Calculated properties

When ordered Ge0.9Si0.1 (R3m) is calculated with LDA, the volume of the conventional unit cell (hexagonal axes) is 647.4 Å³, the number of atoms in the cell is 30 and the volume per atom is 21.58 Å³.
When EuKSiS4 (P2_1) is calculated with r²SCAN0, the unit-cell volume is 354.9 Å³, the number of formula units Z is 2 and the volume per atom is 25.35 Å³.
When Bi2Ra3O6 (Cmcm) is calculated with r²SCAN, the volume of the unit cell (44 atoms) is 896.3 Å³.
When In3Mg (Pm-3m) is calculated with GGA-PBEsol, the conventional cell volume is 95.22 Å³, the number of formula units Z is 1 and the volume per atom is 23.81 Å³.
When CaPdSi3 (Cmmm) is calculated with r²SCAN, the cell volume (20 atoms) is 366.5 Å³ and the volume per atom is 18.33 Å³.
When ScNi (Pm-3m) is calculated with r²SCAN, the volume of the conventional unit cell is 31.24 Å³, the number of atoms in the cell is 2 and the volume per atom is 15.62 Å³.
When WVHfSi6 (Fmm2) is calculated with r²SCAN+SOC, the volume of the unit cell (36 atoms) is 503.7 Å³.
We ran GGA-PBEsol on Ag2Al2S3Te (C2) and found that its cell volume V (16 atoms) is 363.0 Å³.
When MoU2 (Fmmm) is calculated with r²SCAN, the volume of the conventional unit cell is 226.1 Å³ and the number of atoms in the cell is 12.
We ran AM05 on GaAl3Co4Ge4 (I4mm) and found that its volume of the conventional unit cell (24 atoms) is 332.8 Å³ and its volume per atom is 13.87 Å³.
We ran r²SCAN+rVV10 on Pt2TiSnSe8 (P2/m) and found that its unit cell volume (Z = 1) is 280.2 Å³ and its volume per atom is 23.35 Å³.
When Co10HfSc (Pmmm) is calculated with r²SCAN, the unit cell volume (Z = 1) is 154.3 Å³.
When RhCuHf2 (P4/mmm) is calculated with r²SCAN, the volume of the conventional unit cell (Z = 1) is 67.83 Å³.
When NiAl (Imma) is calculated with HSE06, the unit cell volume (8 atoms) is 95.14 Å³ and the volume per atom is 11.89 Å³.
We ran GGA-PBEsol on Cd2Ag3CuGe2S4Se4 (C2) and found that its volume of the conventional unit cell (32 atoms) is 738.4 Å³ and its volume per atom is 23.08 Å³.
When Sn3Si (P-4m2) is calculated with WC, the unit cell volume is 124.8 Å³, the number of formula units Z is 1 and the volume per atom is 31.19 Å³.